Simulation summary

AlB2-type titanium diboride (No. 191) (+2% biaxial strain in the (0001) plane, other dimensions held) was studied in PET-OMat-S (machine-learned potential), where its lowest ω_opt(Γ) (< 0 if imaginary) equals 476.3 1/cm. Within HSE06@PBE, zinc germanium nitride (No. 166) (+2.4% biaxial strain in the (0001) plane) is found to have a calculated direct band gap of 1.866 eV. Experiment gives unstrained ZnGeN2 (Pna21) a band gap of 3.2 eV. Within r2SCAN meta-GGA, PbThSe (I4/mmm) is found to have a cell volume per atom of 27.6 Å^3/atom. Be₂ZnO₃ (No. 9) was studied in r2SCAN meta-GGA, where its K0 equals 191 GPa. Sb in a dilute Cu–Sb alloy at 300 °C was studied in PBEsol barriers and modes in the five-frequency model, where its log10 solute diff. coeff. (cm2/s) equals -17.13. Within Boltzmann equation in PET-OMAD (on a structure that the potential relaxed and DFT didn't), RhBiO₃ (No. 161) (temperature: 300) is found to have an average κL at room temperature (MLIP, BTE) of 7.90 W m⁻¹ K⁻¹, a lattice thermal conductivity along the most conductive direction at room temperature from the Boltzmann transport equation with a machine-learned potential of 8.20 W m⁻¹ K⁻¹, a phonon thermal conductivity κph in the direction where it is lowest, from the Boltzmann equation with an ML potential at room temperature of 7.50 W m⁻¹ K⁻¹, a ratio of κL along the most conductive direction to that along the least conductive at room temperature (Boltzmann transport, ML interatomic potential) of 1.09, a Tr(κL)/3 of the isotope-pure crystal at room temperature from the phonon Boltzmann equation with an ML interatomic potential of 7.90 W m⁻¹ K⁻¹ and a MLIP-predicted mean relative line width of the phonon modes at room temperature from the Peierls-Boltzmann equation of 2.1 %. Within phonons alone in r²SCAN, at 300 K, CdHf₃B₄ (No. 187) is found to have an electronic mean free path ℓ at room temperature calculated with r²SCAN of 15.4 nm. GaY₃C (No. 221) was studied in r2SCAN meta-GGA, where its formation energy per atom equals -0.60 eV/atom. CsCr3OS3 (Cmmm) was studied in r2SCAN meta-GGA, where its formation energy per atom equals -1.28 eV/atom. SnHgTl₂S₄ (No. 121) was studied in r2SCAN meta-GGA, where its net spin moment equals 0.00 Bohr magnetons per atom. Within DFT-LDA, CuZn (No. 194) (remark: doubtful) is found to have a mean carrier speed at the Fermi energy of 10.13 10⁵ m/s. VMnK₂F₆ (No. 225) was studied in HSE06 hybrid DFT, where its calculated minimum direct band gap equals 3.49 eV. hcp cadmium (No. 194) was studied in WC, where its calculated energy band gap equals 0.00 eV. Measurements on Cd (P63/mmc) find a band gap of 0 eV (a metal, no gap). PaCl₃F₂ (No. 12) was studied in r²SCAN+rVV10, where its net spin moment equals 0.00 Bohr magnetons per atom. CaMgCo2H6 (Fm-3m) (element: H) was studied in PET-OMat, harmonic (on a structure that the potential relaxed and DFT didn't), where its minimum optical mode frequency at Γ from a machine-learning force field (MLFF, imaginary modes negative) equals 175 1/cm, its MLIP highest zone-center phonon frequency without the non-analytical correction equals 1472 1/cm, its lowest cell-doubling zone-boundary phonon frequency (MLIP, imaginary modes shown as negative) equals 137 1/cm, its largest imaginary phonon frequency from a machine-learning potential (given as negative, 0 if none) equals 0 1/cm, its upper limit of the phonon spectrum predicted by an ML potential equals 1472 1/cm and its first moment of the normalised phonon DOS from a machine-learned potential equals 644 1/cm. Within r²SCAN+U, Mn₂La₃As₂F₇ (No. 44) is found to have a calculated energy band gap of 1.60 eV.